First-principles data

Fe0.5In0.5PO4 in Cmcm, random alloy | r²SCAN+U | E_f -2.3 eV/atom
Ti15Mn8Co8Ga in R3m | r2SCAN | density 6.74 g/cm³ | decomposition energy (negative if stable) 49 meV atom⁻¹ | E_coh 4.54 eV/atom | density of states at the Fermi energy 0.38 per eV per atom